| compound | space group | system | functional | density of states within about 0.4 eV of the Fermi level [states/eV per atom] |
|---|---|---|---|---|
| Y8Si3Te3Se | R-3m | neutral Si vacancy, periodic cell with 30 atoms | SG4 | 0.499 |